{"formula": "Mg4SiGe", "sg": "R-3m, #166", "xc": "PET-OMat-S (machine-learned potential)", "volume of the conventional unit cell (hexagonal axes) [Å³]": 390.6, "number of formula units Z": 3}
{"formula": "inverse Heusler Fe2CoGa", "xc": "r2SCAN meta-GGA", "unit-cell volume [Å³]": 188.0, "number of atoms in the cell": 16}
{"formula": "SnCO3", "sg": "R3m", "xc": "r2SCAN meta-GGA", "cell volume (hexagonal axes) [Å³]": 197.4, "number of formula units Z": 3}
{"formula": "CsNaZn2P2", "sg": "P-3m1", "xc": "vdW-DF3-opt2", "volume of the conventional unit cell [Å³]": 141.5, "number of formula units Z": 1, "volume per atom [Å³]": 23.58}
{"formula": "δ3-molybdenum mononitride", "xc": "r2SCAN+D3(BJ)", "volume of the conventional unit cell [Å³]": 159.1, "number of atoms in the cell": 16, "volume per atom [Å³]": 9.942}
{"formula": "Cu2AlBSe4", "sg": "I-4, #82", "xc": "r2SCAN meta-GGA", "cell volume (16 atoms) [Å³]": 307.3, "volume per atom [Å³]": 19.20}
{"formula": "InGa2Sb3", "sg": "P63mc, #186", "xc": "PET-OMAD-S (machine-learned potential)", "volume of the conventional unit cell (Z = 2) [Å³]": 366.1}
{"formula": "Ti2NbZn3", "sg": "P4/mmm", "xc": "DFT (PBEsol)", "unit cell volume [Å³]": 90.30, "number of atoms in the cell": 6}
{"formula": "LCO", "sg": "P63mc, #186", "xc": "DFT (PBEsol)", "volume of the conventional unit cell (Z = 2) [Å³]": 63.86}
{"formula": "GaAl5P5As", "sg": "P3m1, #156", "xc": "GFN1-xTB (tight binding)", "unit-cell volume [Å³]": 259.7, "number of formula units Z": 1}
{"formula": "KLiCdO2", "sg": "C2/m, #12", "xc": "r2SCAN meta-GGA", "unit-cell volume (Z = 4) [Å³]": 305.0}
{"formula": "Al4Se3S", "sg": "P3m1, #156", "xc": "PBE+D3(BJ)", "volume of the conventional unit cell [Å³]": 189.5, "number of formula units Z": 1, "volume per atom [Å³]": 23.68}
{"formula": "ZrGe2WO8", "sg": "Cmm2", "xc": "MACE-MPA-0 (machine-learned potential)", "volume of the unit cell (24 atoms) [Å³]": 269.5}
{"formula": "WNb2Pt", "sg": "Amm2, #38", "xc": "r2SCAN meta-GGA", "unit cell volume (16 atoms) [Å³]": 267.2}
{"formula": "silver tantalate", "sg": "R-3c, #167", "xc": "DFT (PBEsol)", "conventional cell volume (hexagonal axes, 30 atoms) [Å³]": 358.6, "volume per atom [Å³]": 11.95}
{"formula": "B4 magnesium selenide", "xc": "MACE-MPA-0 (machine-learned potential)", "unit-cell volume (4 atoms) [Å³]": 108.5}
{"formula": "BaV4O9", "sg": "P2/c", "xc": "r2SCAN+U", "conventional cell volume [Å³]": 336.6, "number of formula units Z": 2}
{"formula": "Na2Pt3Se4", "sg": "Fmmm", "xc": "vdW-DF-cx", "volume of the conventional unit cell (Z = 4) [Å³]": 810.7}
{"formula": "In2GaAlSb4", "sg": "P-4m2, #115", "xc": "PET-MAD-S 1.6 (machine-learned potential)", "volume of the unit cell (8 atoms) [Å³]": 256.2}
{"formula": "Ta2IrGe2", "sg": "P4/mbm, #127", "xc": "MACE-MPA-0 (machine-learned potential)", "unit cell volume [Å³]": 162.1, "number of atoms in the cell": 10}
{"formula": "distrontium cerate", "sg": "Pbam, #55", "xc": "r2SCAN meta-GGA", "unit cell volume [Å³]": 228.8, "number of formula units Z": 2, "volume per atom [Å³]": 16.34}
{"formula": "ZrNbSi2O7", "sg": "C2, #5", "xc": "CHGNet 0.3.0 (machine-learned potential)", "volume of the conventional unit cell [Å³]": 271.6, "number of atoms in the cell": 22, "volume per atom [Å³]": 12.35}
{"formula": "Na2ThP2", "sg": "P-3m1, #164", "xc": "r2SCAN meta-GGA", "unit cell volume (Z = 1) [Å³]": 123.0}
{"formula": "ordered Sn0.5Si0.5C", "sg": "R3m, #160", "xc": "BLYP", "conventional cell volume (hexagonal axes) [Å³]": 167.4, "number of atoms in the cell": 12, "volume per atom [Å³]": 13.95}
{"formula": "CsAgBiCl6", "sg": "C2", "xc": "DFT (PBEsol)", "cell volume V (Z = 2) [Å³]": 630.2}
{"formula": "KLiNb2O6", "sg": "R3, #146", "xc": "DFT (PBE)", "volume of the conventional unit cell (hexagonal axes) [Å³]": 467.2, "number of formula units Z": 3}
{"formula": "ZrCo2Zn", "sg": "Fm-3m", "xc": "DFT (PBEsol)", "unit-cell volume [Å³]": 210.1, "number of atoms in the cell": 16, "volume per atom [Å³]": 13.13}
{"formula": "Ti2ZrMoSeS7", "sg": "Cm, #8", "xc": "r2SCAN+rVV10", "unit cell volume (Z = 2) [Å³]": 489.0}
{"formula": "Ti4RhAu", "sg": "P4/mmm, #123", "xc": "r2SCAN meta-GGA", "volume of the unit cell (6 atoms) [Å³]": 96.75}
{"formula": "TlCu3S8", "sg": "R-3, #148", "xc": "r2SCAN+rVV10", "unit cell volume (hexagonal axes) [Å³]": 629.6, "number of formula units Z": 3, "volume per atom [Å³]": 17.49}
{"formula": "Na2LiGa3I12", "sg": "P21/c, #14", "xc": "r2SCAN+rVV10", "volume of the conventional unit cell [Å³]": 2745, "number of formula units Z": 4, "volume per atom [Å³]": 38.13}
{"formula": "SnPtS4", "sg": "Imma", "xc": "DFT (PBEsol)", "unit cell volume [Å³]": 525.1, "number of atoms in the cell": 24, "volume per atom [Å³]": 21.88}